compound; symmetry; system; method; V/N [A^3/atom]
Si2GeC3; Cm; Cm order with 36% unlike pairs; DFT-PBEsol; 10.9